Mg$_{4}$RhPd in P4/mmm
functional: r2SCAN meta-GGA
electric field gradient (EFG) V$_{zz}$ at rhodium nuclei: 2.90 ×10²¹ V/m²
η$_{Q}$(Rh): 0.00
electric field gradient (EFG) V$_{zz}$ at palladium nuclei: 0.35 ×10²¹ V/m²
η$_{Q}$(Pd): 0.00
magnitude of e²qQ/h at the Pd site: 5.61 MHz
highest zero-field quadrupole resonance frequency of the Pd nuclei: 1.68 MHz

PuTcB$_{4}$ in Pbam
functional: r2SCAN meta-GGA
electric field gradient (EFG) V$_{zz}$ at technetium nuclei: 1.75 ×10²¹ V/m²
η$_{Q}$(Tc): 0.87
magnitude of e²qQ/h at the Tc site: 5.47 MHz
highest zero-field quadrupole resonance frequency of the Tc nuclei: 0.853 MHz